DFT results

LDA run on Hf2CS (R-3m) (remark: doubtful) finished: Drude plasma energy (along c) = 1.522 eV, resistivity times mean free path, ρλ (along c) = 82.77 10⁻¹⁶ Ω m²